{"compound": "rhombohedral B4C", "space_group": "R-3m", "system": "interstitial H, in the growth that favours it most", "method": "r2SCAN with HSE06 band edges", "energy of defect formation with the Fermi level at the gap centre [eV]": 1.58}
{"compound": "cubic In2O3", "system": "Si–Ti defect pair (Si_{In}–Ti_{In})", "method": "r2SCAN", "pairing energy for Si_{In}^{+} + Ti_{In}^{+} → (Si_{In}-Ti_{In})^{2+} (isolated defects minus complex) [eV]": 0.05}
{"compound": "cubic AgBa4Sb3O12", "space_group": "Im-3m, No. 229", "method": "r2SCAN", "η of the EFG at Sb": 0.00, "absolute value of eQV_zz/h at the antimony nucleus [MHz]": 407, "frequency of the uppermost Sb NQR line [MHz]": 122}
{"compound": "Ta3WMo8", "space_group": "P1", "method": "r2SCAN", "formation enthalpy [eV/atom]": -0.11}